* PbSnTeSe in P4/mmm: PET-OMat-S (machine-learned potential) conventional cell volume (Z = 1) 127.4 Å³, volume per atom 31.85 Å³